Simulation summary

With LAK, we obtain for MgTa<sub>2</sub>Ti in P4/mmm a volume of the unit cell (4 atoms) of 76.44 Å³.

With r2SCAN, we obtain for TaZn<sub>3</sub> in Pm-3m a volume of the unit cell (4 atoms) of 58.72 Å³.

With r2SCAN, we obtain for ScIr2Si2 in I4/mmm a volume of the unit cell of 156.1 Å³, a number of atoms in the cell of 10 and a volume per atom of 15.61 Å³.

Calculations on CsNbN<sub>2</sub> in Fd-3m with PBE yield a volume of the unit cell of 715.8 Å³ and a number of atoms in the cell of 32.

Calculations on NdFeP<sub>3</sub> in Pbcm with PBE yield a volume of the unit cell of 331.0 Å³, a number of atoms in the cell of 20 and a volume per atom of 16.55 Å³.

With r2SCAN, we obtain for ZnNi3O7 in R-3 a volume of the unit cell (hexagonal axes, 66 atoms) of 662.0 Å³.

Calculations on PtCu<sub>4</sub> in Immm with PBE yield a volume of the unit cell of 128.3 Å³ and a number of atoms in the cell of 10.

Calculations on SrMn<sub>2</sub>V<sub>2</sub>O<sub>8</sub> in R-3 with PBE+U yield a volume of the unit cell (hexagonal axes, 39 atoms) of 514.4 Å³ and a volume per atom of 13.19 Å³.

Calculations on La2Ir4AsP3 in P-4m2 with r2SCAN yield a volume of the unit cell (10 atoms) of 173.9 Å³.

Calculations on Au<sub>8</sub>Ge in I4/mmm with PET-MAD-S 1.6 (machine-learned potential) yield a volume of the unit cell of 319.4 Å³, a number of formula units Z of 2 and a volume per atom of 17.75 Å³.

Calculations on In2Ga3AlSb6 in Pmm2 with PBEsol yield a volume of the unit cell (12 atoms) of 368.1 Å³.

With PBEsol, we obtain for NaRbSn<sub>2</sub>I<sub>6</sub> in P4/mmm a volume of the unit cell of 461.0 Å³, a number of formula units Z of 1 and a volume per atom of 46.10 Å³.

With r2SCAN, we obtain for Y<sub>2</sub>HfS<sub>5</sub> in Pnma a volume of the unit cell of 648.3 Å³ and a number of atoms in the cell of 32.

With r2SCAN, we obtain for Ta<sub>2</sub>VPd<sub>9</sub> in P-3m1 a volume of the unit cell of 181.2 Å³ and a number of formula units Z of 1.

Calculations on CrSnGeO<sub>6</sub> in P4<sub>2</sub>nm with r2SCAN+U yield a volume of the unit cell (18 atoms) of 184.7 Å³ and a volume per atom of 10.26 Å³.

With r2SCAN, we obtain for LaHfN<sub>3</sub> in Pmmn a volume of the unit cell (Z = 2) of 145.3 Å³.

With PBEsol, we obtain for YNi<sub>4</sub>Cu in P-6m2 a volume of the unit cell of 79.32 Å³, a number of atoms in the cell of 6 and a volume per atom of 13.22 Å³.

With PBEsol, we obtain for Mg2HgZnS4 in I-42m a volume of the unit cell of 356.5 Å³, a number of atoms in the cell of 16 and a volume per atom of 22.28 Å³.

Calculations on In<sub>3</sub>GaP<sub>4</sub> in P-43m with r2SCAN+rVV10 yield a volume of the unit cell (8 atoms) of 192.4 Å³.

With r2SCAN, we obtain for IrCo6Ti5 in Cmmm a volume of the unit cell (Z = 2) of 303.4 Å³.

With r2SCAN, we obtain for Cu<sub>4</sub>Al<sub>4</sub>Si<sub>7</sub>Se<sub>10</sub>S<sub>8</sub> in P1 a volume of the unit cell of 744.5 Å³, a number of formula units Z of 1 and a volume per atom of 22.56 Å³.

With r2SCAN+D4, we obtain for CuBr in P6<sub>3</sub>/mmc a volume of the unit cell of 75.88 Å³ and a number of formula units Z of 2.

Calculations on AgBTeSe in I2<sub>1</sub>2<sub>1</sub>2<sub>1</sub> with LDA yield a volume of the unit cell of 328.8 Å³, a number of atoms in the cell of 16 and a volume per atom of 20.55 Å³.

Calculations on ZrTi<sub>4</sub>N<sub>5</sub> in I4/m with optB88-vdW yield a volume of the unit cell (20 atoms) of 204.5 Å³.

With OFR2, we obtain for AuPd<sub>3</sub> in Cmmm a volume of the unit cell of 122.0 Å³ and a number of formula units Z of 2.

With r2SCAN+rVV10, we obtain for HfSeS in P2<sub>1</sub>/m a volume of the unit cell of 143.8 Å³ and a number of atoms in the cell of 6.

Calculations on BaSr3Mg2Sb4 in Cm with HSE06 yield a volume of the unit cell of 709.3 Å³ and a number of formula units Z of 2.

With PET-OMAD-S (machine-learned potential), we obtain for BaSrAu4Ag2Zn4 in C2/m a volume of the unit cell of 497.1 Å³ and a number of formula units Z of 2.

With LDA, we obtain for L12 YPt<sub>3</sub> a volume of the unit cell of 65.40 Å³, a number of atoms in the cell of 4 and a volume per atom of 16.35 Å³.

With HSE06, we obtain for Sc<sub>4</sub>In<sub>2</sub>AsTe in Cmmm a volume of the unit cell of 387.3 Å³, a number of atoms in the cell of 16 and a volume per atom of 24.21 Å³.

Calculations on Rh<sub>2</sub>In<sub>2</sub>Sn in P2<sub>1</sub>/m with r2SCAN yield a volume of the unit cell (10 atoms) of 191.6 Å³.

With SevenNet-l3i5 (machine-learned potential), we obtain for CaLaRu2O6 in Fm-3m a volume of the unit cell (Z = 4) of 497.6 Å³.